- ScVB4 [P6/mmm]: r²SCAN modulus of the vanadium nuclear quadrupole coupling e²Qq/h 1.05 MHz, V NQR frequency ν_NQR (highest line) 0.225 MHz, V_zz(B) 0.32 ×10²¹ V/m², (V_xx − V_yy)/V_zz at the B site 0.00, modulus of the boron nuclear quadrupole coupling e²Qq/h 0.317 MHz, B NQR frequency ν_NQR (highest line) 0.158 MHz
- trigonal Ga3Al19In2Sb24 [P3], far pair: GGA-PBEsol energy change ΔE on forming the pair from isolated defects -0.003 eV
- Pm-3n Nb3Te(110) on Fd-3m La2Hf2O7(110): r2SCAN+rVV10 with HSE06 band edges (remark: this method failed a lab check: a barrier's change between two metals on one substrate) Φ_Bn 1.42 eV, Φ_Bp 4.48 eV
- monoclinic ZrNb3Mn8 [Cm]: r²SCAN Zr 4d electron count per atom (filled states) 3.2, zirconium 4d band centre (filled states only, Fermi level at zero) -2.00 eV, Nb 4d electron count per atom (filled states) 4.4, niobium 4d band centre (filled states only, Fermi level at zero) -1.87 eV, Mn 3d electron count per atom (filled states) 5.7, manganese 3d band centre (filled states only, Fermi level at zero) -2.81 eV
- Nb2IrGa3 [P63/mmc]: r²SCAN imaginary dielectric function ε_2 (interband only) at 0.5 eV 77, imaginary dielectric function ε_2 (interband only) at 0.75 eV 48, imaginary dielectric function ε_2 (interband only) at 1 eV 36, imaginary dielectric function ε_2 (interband only) at 1.25 eV 31, imaginary dielectric function ε_2 (interband only) at 1.5 eV 28, imaginary dielectric function ε_2 (interband only) at 2 eV 22
- trigonal PbScPuO6 [P-31c]: r²SCAN E_hull 69 meV per atom, energy of cohesion 5.53 eV per atom, density ρ 7.17 g/cm^3, SOC-corrected formation energy -2.552 eV per atom
- tetragonal Nb5Ga2Al [I4/mcm]: r²SCAN g(E_F) 0.57 per eV per atom
- monoclinic La6Ag2AuC [P2_1/c]: r²SCAN mean atoms-in-molecules (AIM) basin volume for La 28.6 Å^3, mean atoms-in-molecules (AIM) basin volume for Ag 37.2 Å^3, mean atoms-in-molecules (AIM) basin volume for Au 35.9 Å^3, mean atoms-in-molecules (AIM) basin volume for C 18.8 Å^3